Simulation summary

crystal & symmetry & functional & mean Bader basin volume (Rb) [Å³] & mean Bader basin volume (K) [Å³] & mean Bader basin volume (Ag) [Å³] & mean Bader basin volume (Br) [Å³] \\
\hline
RbK2AgBr5 & Cmc21 & r2SCAN+rVV10 & 28.7 & 22.0 & 20.3 & 40.0 \\